First-principles data

Within r2SCAN+rVV10, Tb<sub>4</sub>OsCl<sub>4</sub> (space group C2/c, no. 15) is found to have a mean Bader basin volume (Tb) of 18.6 Å³, a mean Bader basin volume (Os) of 33.3 Å³ and a mean Bader basin volume (Cl) of 29.4 Å³.
Within r2SCAN+rVV10, C<sub>7</sub>H<sub>14</sub>Cl<sub>2</sub>N<sub>4</sub>O<sub>2</sub>Zn (space group P-1, no. 2) is found to have a mean Bader basin volume (Zn) of 12.5 Å³, a mean Bader basin volume (C) of 7.3 Å³, a mean Bader basin volume (O) of 12.8 Å³, a mean Bader basin volume (N) of 14.3 Å³, a mean Bader basin volume (H) of 5.6 Å³ and a mean Bader basin volume (Cl) of 33.3 Å³.
Within r²SCAN, RbY(TeO<sub>3</sub>)<sub>2</sub> (space group Pnma, no. 62) is found to have a mean Bader basin volume (Rb) of 25.2 Å³, a mean Bader basin volume (Y) of 12.6 Å³, a mean Bader basin volume (Te) of 21.3 Å³ and a mean Bader basin volume (O) of 16.9 Å³.
Within r²SCAN, TiTa2Al2 (space group P4/mbm) is found to have a mean Bader basin volume (Ti) of 12.0 Å³, a mean Bader basin volume (Ta) of 21.5 Å³ and a mean Bader basin volume (Al) of 13.6 Å³.
Within r²SCAN, LaCdTl (space group P6<sub>3</sub>/mmc, no. 194) is found to have a mean Bader basin volume (La) of 25.5 Å³, a mean Bader basin volume (Cd) of 26.2 Å³ and a mean Bader basin volume (Tl) of 33.2 Å³.
Within r2SCAN+U+rVV10, CdMnSnCl<sub>6</sub> (space group P-31c, no. 163) is found to have a mean Bader basin volume (Cd) of 15.7 Å³, a mean Bader basin volume (Mn) of 11.2 Å³, a mean Bader basin volume (Sn) of 22.5 Å³ and a mean Bader basin volume (Cl) of 30.0 Å³.
Zr<sub>6</sub>CS<sub>3</sub> (space group P2<sub>1</sub>/c, no. 14) was studied in r²SCAN, where its mean Bader basin volume (Zr) equals 16.5 Å³, its mean Bader basin volume (C) equals 14.8 Å³ and its mean Bader basin volume (S) equals 20.9 Å³.
Sc<sub>2</sub>Mg<sub>3</sub>Ag<sub>2</sub>Au (space group P-4m2, no. 115) was studied in r²SCAN, where its mean Bader basin volume (Sc) equals 12.6 Å³, its mean Bader basin volume (Mg) equals 9.1 Å³, its mean Bader basin volume (Ag) equals 35.5 Å³ and its mean Bader basin volume (Au) equals 31.6 Å³.
Within r²SCAN, CeAgSn (space group P63mc) is found to have a mean Bader basin volume (Ce) of 22.9 Å³, a mean Bader basin volume (Ag) of 24.4 Å³ and a mean Bader basin volume (Sn) of 30.4 Å³.
Within r2SCAN+rVV10, PrTeCl (space group P4/nmm, no. 129) is found to have a mean Bader basin volume (Pr) of 20.3 Å³, a mean Bader basin volume (Te) of 39.2 Å³ and a mean Bader basin volume (Cl) of 23.3 Å³.
Within r²SCAN, CeThIr<sub>2</sub>P<sub>2</sub> (space group P-3m1, no. 164) is found to have a mean Bader basin volume (Ce) of 18.7 Å³, a mean Bader basin volume (Th) of 20.2 Å³, a mean Bader basin volume (Ir) of 21.8 Å³ and a mean Bader basin volume (P) of 17.8 Å³.
Within r²SCAN, Ti<sub>3</sub>TaRh<sub>2</sub> (space group P4/mmm, no. 123) is found to have a mean Bader basin volume (Ti) of 10.2 Å³, a mean Bader basin volume (Ta) of 21.8 Å³ and a mean Bader basin volume (Rh) of 20.5 Å³.
spodiosite-type Ca<sub>2</sub>CrO<sub>4</sub>Cl was studied in r2SCAN+U, where its mean Bader basin volume (Ca) equals 12.2 Å³, its mean Bader basin volume (Cr) equals 7.5 Å³, its mean Bader basin volume (Cl) equals 29.7 Å³ and its mean Bader basin volume (O) equals 14.9 Å³.
Ti4MnPt5 (space group Pmmm) was studied in r²SCAN, where its mean Bader basin volume (Ti) equals 9.7 Å³, its mean Bader basin volume (Mn) equals 10.8 Å³ and its mean Bader basin volume (Pt) equals 20.6 Å³.
Ba3Pd4Bi4 (space group Immm) was studied in r2SCAN+rVV10, where its mean Bader basin volume (Ba) equals 28.1 Å³, its mean Bader basin volume (Pd) equals 25.8 Å³ and its mean Bader basin volume (Bi) equals 32.7 Å³.
AgIn<sub>5</sub>Se<sub>8</sub> (space group C2, no. 5) was studied in r2SCAN+rVV10, where its mean Bader basin volume (Ag) equals 23.4 Å³, its mean Bader basin volume (In) equals 21.1 Å³ and its mean Bader basin volume (Se) equals 33.5 Å³.